{"formula": "trigonal magnesium yttrium arsenide Mg2YAs2", "sg": "P-3m1, no. 164", "xc": "PET-OMat-S (machine-learned potential)", "elastic constant C44 [GPa]": 42.43, "Poisson's ratio (Hill average)": 0.290, "longitudinal speed of sound in a polycrystal [km/s]": 5.048, "transverse speed of sound in a polycrystal [km/s]": 2.744, "elastic Debye temperature [K]": 322.1}
{"formula": "orthorhombic Mo-W-Ir-Ni compound MoWIrNi", "sg": "Fmmm, no. 69", "xc": "PBEsol+DMFT", "largest lasting moment of a d shell in the paramagnet [μB]": 0.101, "largest instantaneous moment of a d shell [μB]": 1.742, "mass enhancement of the quasiparticles": 1.185}